Simulation summary

r2SCAN meta-GGA predicts that the Ce3AsS3(100) surface [P213] (remark: on (100), with the saddle 0.41 eV below the gas) has a barrier to splitting gaseous NH3 in r2SCAN of 0.00 eV.